DFT results

HF with trifluoroacetic acid, 255 °C, 7000 Pa | B3LYP-D3(BJ) saddle energies with OrbMol vibrations in Eyring rates (remark: the pressure is the additive's, beside 1,000 Pa of HF) | share of the nitride etch rate (ER) from the helper molecule: 0.96 | log10 nitride ER (nm/min): -1.48 | decimal logarithm of the selectivity in favour of nitride: 4.11